First-principles data

Crystal	Symmetry	Method	Fermi-level density of states g(EF) in the presence of SOC [per eV per atom]
In2Sn2Bi	P-3m1	r²SCAN+rVV10	0.52